Computed values

Calculations on Pu₂PdLi₃Se₆ (space group No. 12) with r²SCAN yield a Pd-4d N(EF) per eV per Pd atom of 0.27, a Pu-6d N(EF) per eV per Pu atom of 0.030, a Pu-5f N(EF) per eV per Pu atom of 0.23 and a Se-4p N(EF) per eV per Se atom of 0.11.
Calculations on Mn₆MgP₄ (space group No. 187) with r²SCAN yield a Mn 3d electron count per atom (filled states) of 5.9, an occupied Mn 3d band center relative to the Fermi level of -2.51 eV, a P 3p electron count per atom (filled states) of 4.0 and an occupied P 3p band center relative to the Fermi level of -4.86 eV.